Computed values

r2SCAN meta-GGA run on Ba2Au3Ga (Pmm2) finished: volume = 28.2 Å³ per atom
DFT (PBEsol) run on Sc4AuNi2Zn (R-3m) finished: density of states within about 0.2 eV of the Fermi level = 0.769 states/eV per atom, shear modulus (Hill average) = 36.88 GPa, Young's modulus (Hill average) = 99.34 GPa, elastic constant C11 = 163.9 GPa, elastic constant C12 = 84.22 GPa, elastic constant C13 = 79.94 GPa
r2SCAN meta-GGA run on ScZr6In (P4/mmm) (remark: metallic, and in good metals electrons carry most of the heat) finished: bulk over shear modulus = 2.09, longitudinal sound speed = 4.80 km/s, transverse sound speed = 2.60 km/s, mean sound speed = 2.90 km/s, Debye temperature = 304 K, minimum lattice thermal conductivity = 0.69 W/(m K)
r²SCAN+rVV10 with HSE06 band edges run on C6H4CsNO3 (P21/c), Cl on O's site, site 4e at 0.14 0.49 0.16, in equilibrium with the phases into which the crystal would decompose (remark: further charges may be stable) finished: formation energy with Fermi level at valence band top (charge 0) = 2.80 eV
DFT (PBEsol) run on CaNb2Ir2 (I4/mmm) finished: lowest optical phonon at the zone centre (negative if imaginary) = 120.1 cm⁻¹, resistivity from phonons at 300 K (in the basal plane) = 18.96 μΩ cm, resistivity from phonons at 300 K (along c) = 21.35 μΩ cm, electron-phonon coupling constant λ = 0.233, electrons' mean free path at 300 K = 9.913 nm
r2SCAN meta-GGA run on La2ScMg5 (I4/mmm) finished: wavelength (dip in reflectance) = 660 nm, reflectance (dip in reflectance) = 62 %
r²SCAN+rVV10 run on Ge31Se57S12 glass (remark: a learned potential made the glass) finished: electronic dielectric constant = 5.92, static dielectric constant = 7.99
rVV10 run on In2Sb2Se3Te3 (P1), 2D form, 1 layer thick finished: cleavage energy = 0.45 J/m²
r2SCAN meta-GGA run on Au2HgIn2Sn (P-4m2), (001) face finished: surface energy = 0.63 J/m²
r2SCAN meta-GGA run on Ba2MgSn3 (Cm) (remark: metallic, and in good metals electrons carry most of the heat) finished: bulk over shear modulus = 1.44, longitudinal sound speed = 3.44 km/s, transverse sound speed = 2.07 km/s, mean sound speed = 2.29 km/s, Debye temperature = 207 K, minimum lattice thermal conductivity = 0.39 W/(m K)
r²SCAN+rVV10 run on Ba3Al2P4 (Pnma) finished: isochoric specific heat at 298 K = 0.347 J/(g K)
r2SCAN meta-GGA run on Nb5CrRu4 (P4/mmm) finished: unscreened plasma energy of free electrons = 4.25 eV, least unscreened plasma energy over polarisations = 2.97 eV, lowest plasmon = 11.05 eV, sunlight absorbed by an opaque piece = 38 %, daylight through a 10 nm film = 13 %, width of hyperbolic range = 0.00 eV
HSE06 hybrid DFT run on Gd2Ni2O5 (P4/mmm) finished: volume = 11.6 Å³ per atom
r2SCAN meta-GGA run on HfNb2TiO8 (Imm2), (010) face, 10.1 Å slab finished: calculated band gap = 0.00 eV
r2SCAN meta-GGA run on ScZr4Ti (C2/c) finished: reflectance (450 nm) = 56 %, reflectance (550 nm) = 59 %, reflectance (633 nm) = 60 %, reflectance (650 nm) = 60 %
r2SCAN meta-GGA run on Lu2Ti2O7 (C2/m), at 600 K finished: lattice thermal conductivity = 3.0 W/(m K), isotopically pure lattice thermal conductivity = 3.0 W/(m K), lattice thermal conductivity in 100 nm grains = 2.4 W/(m K), lattice thermal diffusivity = 1.1 mm²/s, isochoric heat capacity = 2.69 MJ/(m³ K), heat capacity weighted anharmonic linewidth percent of frequency = 6.3
r2SCAN meta-GGA run on Y3MgRhPt2Zn2 (Amm2) finished: states at the Fermi level = 0.51 per eV per atom
r2SCAN meta-GGA run on YAg3Zn (P21/m) finished: unscreened plasma energy of free electrons = 3.41 eV, least unscreened plasma energy over polarisations = 2.97 eV, lowest plasmon = 9.46 eV, plasmonic quality −ε1/ε2 at 633 nm = 1.1, sunlight absorbed by an opaque piece = 27 %, daylight through a 10 nm film = 29 %
r²SCAN+rVV10 run on RbPbCuCl4 (P2_1/m) finished: band centre from the valence band top (filled shells, Cu 3d) = -0.76 eV, electrons per atom (filled shells, Cl 3p) = 5.6, band centre from the valence band top (filled shells, Cl 3p) = -3.32 eV
r²SCAN with HSE06 band edges run on LiBeP (P4/nmm), vanadium-for-Li substitution, at the chemical potential limit most favorable to the defect finished: formation energy with Fermi level at valence band top (charge +2) = 0.82 eV, formation energy with Fermi level at valence band top (charge +1) = 0.44 eV, formation energy with Fermi level at valence band top (charge 0) = 1.58 eV, formation energy with Fermi level at valence band top (charge -1) = 3.70 eV
r²SCAN + SOC run on CaPbO3 (Pnma) (remark: The undoped crystal's own electrons and holes change the coefficient by 10 μV/K or more up to 10¹⁸ per cm³ at 900 K, and the second set's often at heavier doping and lower temperature too. Those values hang on the gap, and on giving electrons and holes the same relaxation time. r2SCAN usually makes a gap too narrow. HSE06 gives these bands a gap of 1.70 eV) finished: undoped Seebeck coefficient (900 K) = -462 μV/K
HSEsol run on double half-Heusler Ti2Ni2InSb finished: calculated band gap = 0.60 eV
r2SCAN meta-GGA run on Mn5FeCo4 (P4/mmm) finished: formation energy = -0.06 eV per atom
r2SCAN meta-GGA run on TaH (Cccm) finished: nearest neighbours (Ta–H) = 1.92 Å
PBE0 run on tetragonal BaO2 finished: formation energy = -1.94 eV per atom; vs experimental value: formation enthalpy -629.7 kJ/mol (298 K)
an optimally tuned hybrid with spin-orbit coupling run on Al2BiP (I-42d) finished: calculated band gap = 1.31 eV
the study of a defect in HSE06 (with r²SCAN+rVV10's lattice and size correction) run on AgCu9Be5Si5Te20 (I-4), interstitial H atom (H_i) finished: formation energy of interstitial H⁺ at the valence-band top, from H2 gas, by HSE06 = 1.67 eV
CAM-B3LYP run on Hg3SSe2 (C2/c) (remark: doubtful: it relaxed to a cell whose proportions differ from the given one's by over 8%) finished: calculated smallest direct gap = 5.197 eV
r²SCAN+rVV10 run on C18H36F6N4NiO6S4 (P-1) finished: electron effective mass = 43.00 electron masses
r2SCAN meta-GGA run on BaAgAu4In2 (R-3m) finished: mean Bader charge (Ba) = 1.36 e, mean Bader charge (Ag) = 0.18 e, mean Bader charge (Au) = -0.71 e, mean Bader charge (In) = 0.66 e
HSE06 hybrid DFT run on Ba2Nb2O7 (C2/m), +1.5% strain applied along the [010] axis finished: calculated smallest direct gap = 5.816 eV
PET-OMAD-S (machine-learned potential) run on InGaPAs (P3m1), +1.6% biaxial strain in the (10-10) plane, other dimensions held (remark: without LO-TO splitting) finished: highest zone-center phonon = 334 cm⁻¹